r2SCAN+rVV10 predicts that CoPdSb₂ (P3̄m1) has a cell volume (Z = 1) of 72.86 Å³.